Formula	Symmetry	Functional	Result
AgAlCu₂	No. 59	EAM (force field)	unit cell volume (8 atoms) 117.8 Å³
La3AcCu2O8	P4mm	r²SCAN	unit cell volume (Z = 1) 205.8 Å³
SnSi3C4	P-43m	LAK	conventional cell volume 94.08 Å³; number of formula units Z 1; volume per atom 11.76 Å³
Au₃RhTa₄	No. 139	r²SCAN	unit cell volume 267.9 Å³; number of atoms in the cell 16
baddeleyite-type O₂Ti	-	PBE	conventional cell volume (12 atoms) 119.6 Å³
AuInNi₈Sn₂	No. 156	vdW-DF2	unit cell volume (12 atoms) 186.4 Å³
YSc3In4O12	R3	SevenNet-0 (machine-learned potential)	volume of the unit cell (hexagonal axes, 60 atoms) 781.7 Å³
CuKS₄U	No. 2	r²SCAN	unit cell volume (Z = 4) 653.2 Å³; volume per atom 23.33 Å³
InGaSc2O6	R3	PBE	volume of the unit cell (hexagonal axes, 30 atoms) 353.8 Å³; volume per atom 11.79 Å³
Co2Pt7	P-31m	SevenNet-0 (machine-learned potential)	cell volume V 133.3 Å³; number of atoms in the cell 9
Ge₂Nb₂PdPt	No. 26	PET-OMat-S (machine-learned potential)	conventional cell volume 194.7 Å³; number of formula units Z 2; volume per atom 16.22 Å³
Ag₂HfSc₃	No. 123	r²SCAN	unit cell volume (6 atoms) 126.0 Å³
Hf₂Te₃	No. 119	rev-vdW-DF2	volume of the unit cell 298.8 Å³; number of formula units Z 2
Te₆Tl₉Y	No. 87	r2SCAN+rVV10	volume of the unit cell 1036 Å³; number of formula units Z 2
Mg₂S₃TeZn₂	No. 65	PET-OMat-S (machine-learned potential)	unit cell volume 309.2 Å³; number of formula units Z 2
Pt	Fm-3m	PET-OMat-S (machine-learned potential)	unit cell volume 62.51 Å³; number of atoms in the cell 4
Li₃PS₄	No. 121	PET-OMat-S+D3(BJ) (machine-learned potential)	volume of the unit cell (Z = 2) 296.6 Å³
GaSb₃Zr₂	No. 115	HISS	unit cell volume 132.5 Å³; number of atoms in the cell 6
ZnSc4Se2S	P2/m	r²SCAN	unit-cell volume 157.9 Å³; number of formula units Z 1; volume per atom 19.74 Å³
F₆HfMn	No. 148	HISS	unit cell volume (hexagonal axes) 418.5 Å³; number of formula units Z 3; volume per atom 17.44 Å³
2H-Te₂W	-	rVV10	conventional cell volume (6 atoms) 159.7 Å³; volume per atom 26.62 Å³
Cd₃MgSe₃Te₃Zn₂	No. 8	MACE-MPA-0 (machine-learned potential)	unit cell volume (24 atoms) 735.5 Å³; volume per atom 30.65 Å³
LiBiO3	R-3c	SevenNet-0+D3(BJ) (machine-learned potential)	unit cell volume (hexagonal axes, Z = 6) 370.1 Å³
InGa2TeSe2	Cm	rVV10	unit cell volume 703.7 Å³; number of atoms in the cell 24